{"formula": "cubic Ba6Mg15In8", "sg": "Fm-3m", "xc": "r2SCAN meta-GGA", "In NQCC (absolute value) [MHz]": 35.3, "highest In NQR frequency [MHz]": 5.88}
{"formula": "Hf2MoB2", "sg": "Immm", "xc": "r2SCAN meta-GGA", "Mo NQCC (absolute value) [MHz]": 7.91, "highest Mo NQR frequency [MHz]": 2.14, "EFG tensor eigenvalue V_zz for B [×10²¹ V/m²]": 0.36, "B quadrupolar asymmetry parameter η_Q": 0.60, "B NQCC (absolute value) [MHz]": 0.348, "highest B NQR frequency [MHz]": 0.184}
{"formula": "monoclinic Rb3Bi2ScSe6", "sg": "C2/m", "xc": "r²SCAN+rVV10", "Sc NQCC (absolute value) [MHz]": 3.12, "highest Sc NQR frequency [MHz]": 0.660}
{"formula": "KMgGaF6", "sg": "Imma", "xc": "r2SCAN meta-GGA", "Mg NQCC (absolute value) [MHz]": 6.87, "highest Mg NQR frequency [MHz]": 2.04, "EFG tensor eigenvalue V_zz for Ga [×10²¹ V/m²]": 4.60, "Ga quadrupolar asymmetry parameter η_Q": 0.23, "Ga NQCC (absolute value) [MHz]": 19.0, "highest Ga NQR frequency [MHz]": 9.59}